First-principles data

Formula, Space group, Functional, Result
CoMgLa₂, C2/m, r2SCAN, formation energy relative to the convex hull 76 meV/atom; cohesive energy per atom 3.60 eV/atom; DOS at the Fermi level 0.79 per eV per atom; band value of the electronic specific heat coefficient 7.40 mJ/(mol K²); mass density 5.38 g/cm³
Cu₄LaP₃, P4/nmm, r2SCAN, formation energy relative to the convex hull 11 meV/atom; cohesive energy per atom 4.27 eV/atom; DOS at the Fermi level 0.14 per eV per atom; band value of the electronic specific heat coefficient 2.72 mJ/(mol K²); mass density 6.56 g/cm³
IrMgLa₂Ca, P4/mmm, r2SCAN, formation energy relative to the convex hull 90 meV/atom; cohesive energy per atom 4.12 eV/atom; DOS at the Fermi level 0.55 per eV per atom; band value of the electronic specific heat coefficient 6.45 mJ/(mol K²); mass density 5.33 g/cm³; E_form (SOC) -0.344 eV/atom
Ta2CrMn8Al, Cm, r2SCAN, formation energy relative to the convex hull 103 meV/atom; cohesive energy per atom 4.07 eV/atom; DOS at the Fermi level 0.59 per eV per atom; band value of the electronic specific heat coefficient 16.8 mJ/(mol K²); mass density 8.70 g/cm³; E_form (SOC) -0.006 eV/atom
Cu₂La₂AsO₂S, P4mm, r2SCAN, formation energy relative to the convex hull 77 meV/atom; cohesive energy per atom 5.48 eV/atom; DOS at the Fermi level 0.20 per eV per atom; band value of the electronic specific heat coefficient 3.68 mJ/(mol K²); mass density 6.41 g/cm³
Ru₃NiTi₄, Pmmm, r2SCAN, formation energy relative to the convex hull 31 meV/atom; cohesive energy per atom 5.98 eV/atom; DOS at the Fermi level 0.35 per eV per atom; band value of the electronic specific heat coefficient 6.56 mJ/(mol K²); mass density 8.08 g/cm³
C₁₄H₁₆AuS₆, P1̄, r2SCAN+rVV10, formation energy relative to the convex hull 110 meV/atom; cohesive energy per atom 4.56 eV/atom; DOS at the Fermi level 0.06 per eV per atom; band value of the electronic specific heat coefficient 5.2 mJ/(mol K²); mass density 2.30 g/cm³; E_form (SOC) -0.036 eV/atom
Ni₂La₂Ca, Cmmm, r2SCAN, formation energy relative to the convex hull 3 meV/atom; cohesive energy per atom 4.06 eV/atom; DOS at the Fermi level 0.86 per eV per atom; band value of the electronic specific heat coefficient 10.15 mJ/(mol K²); mass density 5.41 g/cm³